{"formula": "breathing pyrochlore LiInCr4O8", "xc": "r2SCAN+U", "remark": "the magnetic order is undecided", "magnetic moment [μB per atom]": 0.00}
{"formula": "U2C2As", "sg": "C2/m, No. 12", "xc": "r²SCAN", "magnetic moment [μB per atom]": 0.00}
{"formula": "Li2La2AsI5", "sg": "Cmmm, No. 65", "xc": "r2SCAN+rVV10", "magnetic moment [μB per atom]": 0.00}
{"formula": "MgMoAs2", "sg": "P63/mmc", "xc": "r²SCAN", "magnetic moment [μB per atom]": 0.00}
{"formula": "Li2MnF6", "sg": "P321", "xc": "r2SCAN+U", "remark": "the magnetic order is undecided", "magnetic moment [μB per atom]": 0.33}
{"formula": "PtBS3", "sg": "R-3, No. 148", "xc": "r²SCAN", "magnetic moment [μB per atom]": 0.00}
{"formula": "Cu2GeTe3", "sg": "Imm2, No. 44", "xc": "rev-vdW-DF2", "magnetic moment [μB per atom]": 0.00}
{"formula": "samarium platinum silicide SmPt2Si2", "sg": "I4/mmm, No. 139", "xc": "GGA-PBE", "remark": "4f moments left out", "magnetic moment [μB per atom]": 0.00}
{"formula": "iron gallium arsenide Fe6GaAs", "sg": "P-6m2, No. 187", "xc": "r²SCAN", "magnetic moment [μB per atom]": 1.95}
{"formula": "magnesium zirconium nitride MgZrN2", "sg": "I4_1/amd, No. 141", "xc": "GGA-PBE", "magnetic moment [μB per atom]": 0.00}
{"formula": "thallium palladium bromide TlPdBr3", "sg": "Pmma, No. 51", "xc": "r2SCAN+rVV10", "magnetic moment [μB per atom]": 0.00}
{"formula": "cesium mercury telluride Cs2Hg3Te4", "sg": "P4_2/mcm, No. 132", "xc": "r2SCAN+rVV10", "magnetic moment [μB per atom]": 0.00}
{"formula": "TaNiSi", "sg": "Pnma", "xc": "r²SCAN", "magnetic moment [μB per atom]": 0.00}
{"formula": "lutetium gold antimonide Lu3Au3Sb4", "sg": "I-43d, No. 220", "xc": "r²SCAN", "magnetic moment [μB per atom]": 0.00}
{"formula": "GeC3F", "sg": "P-3m1, No. 164", "xc": "r2SCAN+rVV10", "magnetic moment [μB per atom]": 0.00}
{"formula": "Ag3CuCl4", "sg": "P-43m", "xc": "r²SCAN", "magnetic moment [μB per atom]": 0.00}
{"formula": "manganese cobalt rhodium silicide MnCoRhSi", "sg": "F-43m, No. 216", "xc": "r²SCAN", "magnetic moment [μB per atom]": 1.25}
{"formula": "yttrium technetium silicide YTcSi", "sg": "P4/nmm, No. 129", "xc": "r²SCAN", "magnetic moment [μB per atom]": 0.07}
{"formula": "Li2Ge3ON4", "sg": "Cm, No. 8", "xc": "r²SCAN", "magnetic moment [μB per atom]": 0.00}
{"formula": "sodium scandium titanium oxide NaScTi2O6", "sg": "R3, No. 146", "xc": "r²SCAN", "magnetic moment [μB per atom]": 0.00}
{"formula": "Li2GeSe3", "sg": "Cmc2_1, No. 36", "xc": "r²SCAN", "magnetic moment [μB per atom]": 0.00}
{"formula": "intermetallic HfPb2", "sg": "P6_222, No. 180", "xc": "r²SCAN", "magnetic moment [μB per atom]": 0.00}
{"formula": "Cs2GeBr4", "sg": "Cmcm", "xc": "r2SCAN+rVV10", "magnetic moment [μB per atom]": 0.00}
{"formula": "MnCoGe", "sg": "P63mc", "xc": "r²SCAN", "remark": "the magnetic order is undecided", "magnetic moment [μB per atom]": 0.00, "experimental value": "MnCoGe (TiNiSi type, Pnma): saturation moment per atom 1.38 μB"}
{"formula": "titanium iridium silicide Ti2IrSi", "sg": "Fm-3m, No. 225", "xc": "r²SCAN", "magnetic moment [μB per atom]": 0.55}
{"formula": "TeSe", "sg": "P3_121, No. 152", "xc": "optB86b-vdW", "magnetic moment [μB per atom]": 0.00}
{"formula": "lead cadmium tungsten oxide Pb2CdWO6", "sg": "R3, No. 146", "xc": "HSE", "magnetic moment [μB per atom]": 0.00}
{"formula": "iron rhenium oxide FeRe2O6", "sg": "P4_2/mnm, No. 136", "xc": "r²SCAN", "magnetic moment [μB per atom]": 0.00}
{"formula": "sodium copper bromide NaCuBr4", "sg": "P-1, No. 2", "xc": "r2SCAN+rVV10", "magnetic moment [μB per atom]": 0.00}
{"formula": "protactinium manganese phosphide PaMn2P2", "sg": "Pnma, No. 62", "xc": "GGA-PBE", "magnetic moment [μB per atom]": 0.00}
{"formula": "intermetallic Ta3Al", "sg": "Pm-3n, No. 223", "xc": "r²SCAN", "magnetic moment [μB per atom]": 0.00}
{"formula": "RbAgF4", "sg": "I4/mcm", "xc": "r²SCAN", "magnetic moment [μB per atom]": 0.00}